DFT results

r2SCAN meta-GGA run on YFe3Si2 (space group P6/mmm, no. 191) finished: width of the hyperbolic region = 0.00 eV, average interband contribution to Im(ε) in the 800–2500 nm range = 45
PET-OMat-S (machine-learned potential) run on LiCu4S4 (space group P-3m1, no. 164) finished: enthalpy of formation = -0.39 eV atom⁻¹
r2SCAN meta-GGA run on NaCaP (space group P-62m), (0001) surface finished: surface formation energy = 0.85 J m-2
PBEsol+DMFT run on NiAl4 (space group I4/m, no. 87), biaxially strained by +1.2% in the (001) plane finished: largest long-lived d-shell local moment in the paramagnetic state = 0.054 μ_B, highest instantaneous on-site magnetic moment of the d electrons = 0.988 μ_B, m*/m_band = 1.107
PET-MAD-S 1.6 (machine-learned potential) run on Ga3Al2PAs4 (space group R3m, no. 160) finished: elastic tensor component C44 = 36.31 GPa, Hill-averaged Poisson ratio = 0.247, empirically predicted hardness HV = 6.277 GPa, polycrystalline longitudinal sound velocity = 5.291 km s⁻¹, transverse acoustic velocity vT in polycrystalline form = 3.068 km s⁻¹, elastic-constant Debye temperature TD = 360.0 K
DFT (PBEsol) run on VSi (space group P213) finished: enthalpy of formation = -0.53 eV atom⁻¹
r²SCAN+rVV10 run on CsYIn2Cl6 (space group R3, no. 146) finished: hole effective mass in the ab plane = 3.9 mₑ, hole effective mass along c = 9.1 mₑ
r2SCAN meta-GGA run on TaW3 (space group Immm), interstitial P finished: interstitial phosphorus binding energy = -3.83 eV, volume change on inserting one P atom = 21.0 Å³, change in total magnetization of the cell upon insertion of one P atom = 0.00 μ_B
r²SCAN+rVV10 with HSE06 band edges run on Mg2CdZnSe4 (space group I-42m), Li on Zn's site, in the growth that favours it most finished: defect formation energy at the valence band maximum (q = +1) = 1.02 eV, defect formation energy at the valence band maximum (q = 0) = 1.05 eV, defect formation energy at the valence band maximum (q = -1) = 1.66 eV
SevenNet-l3i5 (machine-learned potential) run on CaCu (space group Cmcm), on the lattice of CaAu (remark: without LO-TO splitting) finished: ω_max(Γ) = 146 1/cm
r²SCAN+rVV10 run on Rb3K2CuAs2 (space group R-3m, no. 166) finished: me* = 0.24 mₑ
DD-RSH-CAM run on orthorhombic LaTaO4, oxygen vacancy defect (Vac_O), 4a position with (x, y, z) = (0, 0.09, 0.58) (remark: further charges may be stable; The perfect crystal gains by a distortion that a defect or a carrier set off in the larger supercell, so it is probably unstable at 0 K, and these numbers are for the undistorted form) finished: emission FWHM at room temperature for hole capture in charge state +1 = 0.69 eV
r²SCAN shifted to the HSE06 gap run on Bi4Ti3O12 (space group I4/mmm) finished: zero-frequency electronic refractive index = 2.50, high-frequency dielectric constant ε∞ = 6.26, refractive index at 589 nm = 2.61, long-wavelength Δn = 0.067, 589 nm birefringence = 0.082, Vd = 19; vs observed: Bi4Ti3O12 (phase not stated): refractive index = 2.59 (single crystal)
r²SCAN with HSE06 band edges run on AgCu2PS4 (space group I-42m), N on S's site (remark: further charges may be stable) finished: no. of unpaired e⁻ (charge 0) = 1, no. of unpaired e⁻ (charge -1) = 0.00
r²SCAN+rVV10 run on Li2BaSiSe4 (space group I-42m, no. 121) finished: mean onsite force constant of the lithium atoms = 33 N/m, mean onsite force constant of the barium atoms = 73 N/m, mean onsite force constant of the silicon atoms = 255 N/m, mean onsite force constant of the selenium atoms = 113 N/m
r2SCAN meta-GGA run on La2CoIr3Ge4 (space group P-4m2, no. 115) finished: average atomic basin volume of lanthanum from Bader analysis = 20.3 Å³, average atomic basin volume of cobalt from Bader analysis = 14.3 Å³, average atomic basin volume of iridium from Bader analysis = 22.7 Å³, average atomic basin volume of germanium from Bader analysis = 15.5 Å³
r2SCAN meta-GGA run on kappa-Al2O3, for T = 300 K finished: intragrain lattice thermal conductivity along a for a grain size of 100 nm = 8.1 W/(m K), κL along b in a single 100 nm grain = 6.1 W/(m K), κL ∥ c (within one 100 nm grain) = 5.7 W/(m K)
r2SCAN meta-GGA run on Au4Ga (space group Cmmm, no. 65) finished: ε2 at 3 eV excluding the intraband (Drude) term = 6.0, ε2 at 5 eV excluding the intraband (Drude) term = 5.2
r2SCAN meta-GGA run on Y2PtSi3 (space group Fmmm, no. 69) finished: Drude plasma energy ħΩ_p = 3.39 eV, r.m.s. Fermi speed = 4.51 ×10⁵ m/s, ρ0λ product = 20.3 ×10⁻¹⁶ Ω m², lowest free-carrier plasma energy = 2.76 eV, plasma frequency along the direction where it is highest = 3.74 eV, electrical resistivity times electron mean free path (ρ·λ) for transport along the best axis = 17.7 ×10⁻¹⁶ Ω m²
r2SCAN meta-GGA run on GdFeO3-type SrRuO3, dilute Cu impurity (remark: it replaces Ru; with a chemical potential of -1.27 eV for the replaced atom) finished: ΔH_sol (elemental solute reference) = -0.61 eV
r2SCAN meta-GGA run on Zr2TiPd (space group P4/mmm) finished: shear modulus of elasticity = 37.1 GPa, E = 101 GPa, ν = 0.36, density ρ = 7.22 g/cm^3, inverse volume compressibility = 116 GPa, universal anisotropic index = 0.58
r2SCAN meta-GGA run on EuNi3N3 (space group C2/c, no. 15) finished: density ρ = 6.97 g/cm^3, energy relative to competing phases = 195 meV per atom, energy of cohesion = 4.52 eV atom⁻¹, total density of states (TDOS) at EF = 0.53 per eV per atom
r2SCAN meta-GGA run on PdPt2Sn6 (space group P-3m1, no. 164) finished: electronic density of states at the Fermi level N(EF) = 0.28 per eV per atom
r²SCAN+U+rVV10 run on NiSe2O5 (space group C2/c, no. 15) finished: energy above the ground-state hull = 63 meV per atom, density ρ = 4.75 g/cm^3